* Sr3BN3 in P4/mmm: r²SCAN unit cell volume 122.8 Å³, number of formula units Z 1, volume per atom 17.54 Å³
* DyHO2 in P21/m: GGA-PBEsol cell volume (8 atoms) 86.58 Å³
* MoHf5C6 in No. 12: PET-OMAD-S (machine-learned potential) unit cell volume 283.3 Å³, number of atoms in the cell 24
* melanothallite (Cu2OCl2): r²SCAN cell volume V 705.6 Å³, number of formula units Z 8
* Zn2Pd2Ti3 in No. 166: r²SCAN unit cell volume (hexagonal axes, Z = 3) 315.4 Å³
* Rh2GdSi2 in No. 139: BEEF-vdW unit cell volume 167.8 Å³, number of formula units Z 2
* Ta2Cr4C3As3 in C2/c: r²SCAN unit cell volume (48 atoms) 617.8 Å³
* SnS2 in R-3m: rVV10 volume of the conventional unit cell (hexagonal axes, Z = 9) 637.7 Å³